Calculated properties

According to r²SCAN, Ba₄Ir₃O₁₂Zn (space group R-3m, no. 166) has a Ba 5p PDOS per atom integrated over occupied states of 5.9, an occupied Ba 5p band center relative to the Fermi level of -12.07 eV, a Zn 3d PDOS per atom integrated over occupied states of 9.9, an occupied Zn 3d band center relative to the Fermi level of -5.84 eV, an Ir 5d PDOS per atom integrated over occupied states of 6.5 and an occupied Ir 5d band center relative to the Fermi level of -4.56 eV.